Calculations on Pb2RuSnO6 in C2/m with MACE-MPA-0 (machine-learned potential) yield a unit cell volume of 268.0 Å³, a number of formula units Z of 2 and a volume per atom of 13.40 Å³.
With r²SCAN, we obtain for tetragonal SrMoO$_4$ a unit cell volume (24 atoms) of 350.9 Å³ and a volume per atom of 14.62 Å³.
With r²SCAN, we obtain for Ta4WC5 in R-3m a unit cell volume (hexagonal axes, 30 atoms) of 329.9 Å³.
With rev-vdW-DF2, we obtain for W$_4$SeTe$_7$ in Pm, #6 a unit cell volume of 298.7 Å³, a number of formula units Z of 1 and a volume per atom of 24.89 Å³.
With GGA-PBE, we obtain for Fe$_8$Ni$_4$As$_5$ in I4/m, #87 a unit cell volume of 424.3 Å³ and a number of formula units Z of 2.
With r²SCAN, we obtain for BaZn$_2$Al$_6$ in P4/mmm, #123 a unit cell volume (9 atoms) of 178.7 Å³.
With PET-OMat-S (machine-learned potential), we obtain for Cs$_2$NaTaTe$_2$Se$_2$ in C2, #5 a unit cell volume of 659.1 Å³ and a number of formula units Z of 2.
Calculations on ZrTiCu in P4/nmm with r²SCAN yield a unit cell volume (Z = 2) of 104.0 Å³ and a volume per atom of 17.34 Å³.
With r²SCAN, we obtain for CaB$_5$C$_2$N$_2$H$_3$ in Cmc2$_1$, #36 a unit cell volume of 465.9 Å³ and a number of atoms in the cell of 52.
Calculations on CaTe2O5 in C2/c with MACE-MPA-0+D3(BJ) (machine-learned potential) yield a unit cell volume (Z = 4) of 528.8 Å³.
Calculations on Al3PAsSb in P3m1 with r²SCAN yield a unit cell volume of 144.7 Å³, a number of atoms in the cell of 6 and a volume per atom of 24.12 Å³.
With GGA-PBE, we obtain for Ba$_2$BiNbO$_6$ in P4/mmm, #123 a unit cell volume of 164.1 Å³ and a number of formula units Z of 1.